Calculated properties

bertrandite Be<sub>4</sub>Si<sub>2</sub>O<sub>7</sub>(OH)<sub>2</sub> / DFT (r2SCAN) / elastic tensor component C<sub>11</sub> 227 GPa / elastic tensor component C<sub>12</sub> 7.3 GPa / elastic tensor component C<sub>13</sub> 25.0 GPa / elastic tensor component C<sub>22</sub> 143 GPa / elastic tensor component C<sub>23</sub> 13.4 GPa / elastic tensor component C<sub>33</sub> 240 GPa
CaLaAl3O7 [Cmm2] / DFT (r2SCAN) / elastic tensor component C<sub>44</sub> 47.2 GPa / elastic tensor component C<sub>55</sub> 45.2 GPa / elastic tensor component C<sub>66</sub> 59.1 GPa
AgAu<sub>2</sub>F<sub>8</sub> [P2<sub>1</sub>/c, No. 14] / DFT (r2SCAN) / elastic tensor component C<sub>44</sub> 12.3 GPa / elastic tensor component C<sub>55</sub> 8.8 GPa / elastic tensor component C<sub>66</sub> 11.8 GPa / elastic tensor component C<sub>15</sub> -0.8 GPa / elastic tensor component C<sub>25</sub> 7.4 GPa / elastic tensor component C<sub>35</sub> 4.1 GPa
Y<sub>2</sub>Ir<sub>5</sub>P<sub>2</sub> [P4/mmm, No. 123] / DFT (r2SCAN) / elastic tensor component C<sub>11</sub> 354 GPa / elastic tensor component C<sub>12</sub> 142 GPa / elastic tensor component C<sub>13</sub> 127 GPa / elastic tensor component C<sub>33</sub> 320 GPa / elastic tensor component C<sub>44</sub> 126 GPa / elastic tensor component C<sub>66</sub> 135 GPa